{"formula": "Re3S4Cl", "sg": "P-1", "xc": "PET-MAD-S 1.6+D3(BJ) (machine-learned potential)", "cell volume V (Z = 2) [Å³]": 324.7, "volume per atom [Å³]": 20.30}
{"formula": "rhombohedral RhNaSe2", "sg": "R-3m, No. 166", "xc": "PET-OMAD-S (machine-learned potential)", "cell volume V (hexagonal axes) [Å³]": 239.2, "number of atoms in the cell": 12}
{"formula": "trigonal SbSe", "sg": "P-3m1, No. 164", "xc": "r²SCAN+rVV10", "cell volume V [Å³]": 337.3, "number of atoms in the cell": 12}
{"formula": "orthorhombic Hf2Si3Bi2", "sg": "Pmm2, No. 25", "xc": "r²SCAN+rVV10", "cell volume V (Z = 2) [Å³]": 289.5}
{"formula": "orthorhombic ordered CaS0.2Se0.8", "sg": "Immm, No. 71", "xc": "OFR2", "cell volume V [Å³]": 494.1, "number of atoms in the cell": 20, "volume per atom [Å³]": 24.71}
{"formula": "beta-Y2Si2O7", "sg": "C2/m, No. 12", "xc": "HSE06", "cell volume V [Å³]": 286.2, "number of formula units Z": 2}
{"formula": "B2 TiPd", "xc": "MACE-MPA-0 (machine-learned potential)", "cell volume V [Å³]": 32.33, "number of atoms in the cell": 2}
{"formula": "EuMgPd", "sg": "Pnma", "xc": "r2SCAN", "cell volume V [Å³]": 280.9, "number of atoms in the cell": 12}